First-principles data

1. MoBaSbO6 (space group No. 149), (11-20) surface plane, 10.8 Å film: HSE06 surface EA 4.16 eV
2. CrScS3 (space group No. 148), (0001) surface plane, top layer Sc, then 3 S, from the bulk band edges: r2SCAN surface EA 6.21 eV
3. Cu2HgSiSe4 (space group I-42m), (101) surface, ending in half a plane of Hg over Se, from the bulk band edges: r2SCAN surface EA 4.58 eV
4. BiGaPt2Zr2 (space group No. 122), (001) surface plane, top layer half a plane of Pt, then Zr2GaBi, from the bulk band edges: HSE06 surface EA 3.43 eV
5. CoSr2Si2O7 (space group No. 113), (110) surface plane, top layer half a plane of Co, then 2 O, from the bulk band edges: r2SCAN+U surface EA 1.38 eV
6. Ca3N2 (space group No. 206), (111) surface plane, top layer 3 Ca, then 3 Ca and 3 Ca, from the bulk band edges: HSE06 surface EA 0.76 eV
7. Al5P4As (space group No. 8), (010) surface plane, 7.8 Å film: PBEsol surface EA 4.46 eV
8. VAg2F6 (space group No. 136), (101) surface plane, top layer Ag, then F, from the bulk band edges: r2SCAN+U surface EA 5.68 eV
9. KClO3 (space group No. 62), (100) surface plane, top layer O, then Cl, from the bulk band edges: r2SCAN surface EA 0.72 eV
10. AgCaF3 (space group No. 62), (100) surface plane, top layer 2 F, then AgF, from the bulk band edges: HSE06 surface EA 3.10 eV
11. BiTe2Br4 (space group No. 2), sheet, 1 layer: r2SCAN+D3(BJ) surface EA 5.76 eV
12. GeSi7O16 (space group No. 152), (01-11) surface plane, top layer 4 O, then Ge2Si10O16, from the bulk band edges: r2SCAN surface EA 3.35 eV